When ZrNF (space group F-43m) is calculated with r²SCAN, the formation energy is -2.6 eV/atom. When Fr2BaSrF6 (francium barium strontium fluoride) (space group Fm-3m) ((111) in-plane biaxial strain of +1%) is calculated with HSE06+BSE, the 589 nm refractive index with excitonic contributions included is 1.563. When PaS3 (protactinium sulfide) (space group P21/m) is calculated with HSE, the calculated smallest direct gap is 1.90 eV, the calculated band gap with SOC is 1.78 eV and the calculated SOC-corrected minimum direct gap is 1.82 eV. We ran r²SCAN on Cs2ZnOs(CN)6 (space group Fm-3m) and found that its modulus of elasticity in shear is 10 GPa and its tensile modulus is 29 GPa.